DFT results

With PBEsol+U+V, we obtain for CuFeO3 [R-3] (element: Cu) a mean Hubbard parameter U from linear-response calculations of 9.33 eV, an average metal–ligand intersite Hubbard V from linear response of 1.29 eV and a d character of the VBM (PBEsol+U+V) of 14 %.